Calculated properties

Task: estimate the r2SCAN+rVV10 result for orthorhombic Ag$_2$PdBr$_4$ in Cmce.
Answer: electric field gradient (EFG) V$_{zz}$ at silver nuclei -3.45 ×10²¹ V/m² and asymmetry parameter of the electric field gradient at Ag 0.06

Task: estimate the r²SCAN result for Ag5Au3 in Cmmm.
Answer: mean ε2 over 800–2500 nm (interband only, no Drude term) 15

Task: estimate the r2SCAN+rVV10 result for Cmc21 Y3GaO6(110) on Pmc21 InGaN2(110) [wurtzite (10-10)].
Answer: work per unit area to separate the interface into two free surfaces 2.21 J/m^2, minimum interfacial distance 1.96 Å and interface dipole potential -1.09 eV

Task: estimate the r2SCAN+SOC result for n-type conduction in tetragonal Hg$_2$GeSiAs$_4$ in I-4 (remark: The undoped crystal's own electrons and holes change the coefficient by 10 μV/K or more up to 10¹⁸ per cm³ at 300 K, up to 10¹⁸ at 600 K and up to 10¹⁹ at 900 K, and the second set's often at heavier doping and lower temperature too. Those values hang on the gap, and on giving electrons and holes the same relaxation time. r2SCAN usually makes a gap too narrow).
Answer: thermopower at 900 K for a doping level of 1e+18 cm⁻³ -54 uV/K and thermopower at 900 K for a doping level of 1e+19 cm⁻³ -98 uV/K